formula & space group & method & remark & result \\
\hline
ZnSe (zinc monoselenide) & I4/m, No. 87 & Stillinger-Weber (force field) & - & unit-cell volume (16 atoms) 485.9 Å³ \\
MnFeB3 & Cmcm, No. 63 & r²SCAN & - & unit-cell volume 157.6 Å³; number of atoms in the cell 20; volume per atom 7.880 Å³ \\
Ag2SiSe3 & P21/c, No. 14 & PET-OMat-S (machine-learned potential) & - & unit-cell volume (24 atoms) 603.3 Å³ \\
ScTiCoZn & P4mm, No. 99 & MACE-MPA-0 (machine-learned potential) & - & unit-cell volume (4 atoms) 62.49 Å³; volume per atom 15.62 Å³ \\
CuSbTe & P3m1, No. 156 & revTPSS & - & unit-cell volume 149.5 Å³; number of atoms in the cell 6 \\
Al2TeSe & P-6m2, No. 187 & r2SCAN+rVV10 & - & unit-cell volume 224.3 Å³; number of formula units Z 2 \\
NaAgHg2F6 & R3, No. 146 & r2SCAN+rVV10 & - & unit-cell volume (hexagonal axes, 30 atoms) 423.9 Å³; volume per atom 14.13 Å³ \\
Al2YN3 & Immm, No. 71 & SevenNet-0 (machine-learned potential) & - & unit-cell volume (12 atoms) 130.5 Å³ \\
La5As4Bi & R-3m, No. 166 & PET-OMat-S (machine-learned potential) & - & unit-cell volume (hexagonal axes) 930.9 Å³; number of atoms in the cell 30 \\
GaAlGe & F-43m, No. 216 & r²SCAN & - & unit-cell volume 237.4 Å³; number of atoms in the cell 12 \\
SiC (carborundum) & P3m1, No. 156 & MACE-MPA-0 (machine-learned potential) & - & unit-cell volume (Z = 5) 105.7 Å³ \\
RuSe2 (ruthenium diselenide) & Pa-3, No. 205 & r²SCAN & - & unit-cell volume (Z = 4) 212.9 Å³; volume per atom 17.74 Å³ \\
SrSi4O9 & C2, No. 5 & r²SCAN & - & unit-cell volume (Z = 2) 306.2 Å³; volume per atom 10.94 Å³ \\
Nb2O5 & Pmmn & GGA-PBEsol & - & unit-cell volume (Z = 2) 194.6 Å³ \\
ordered W0.5Mo0.5S2 & P-6m2, No. 187 & GFN1-xTB (tight binding) & doubtful: it relaxed to a cell whose proportions differ from the given one's by over 8% & unit-cell volume (6 atoms) 103.8 Å³ \\
2H-copper indium oxide & P63/mmc, No. 194 & PET-OMAD-S (machine-learned potential) & - & unit-cell volume (Z = 2) 109.2 Å³ \\